{"compound": "F–Si(O)(O)–Si–H dimer at a strain of +1%", "method": "PBE", "combined strain and steric hindrance energy [eV per dimer]": 0.65, "IE [eV]": 5.52}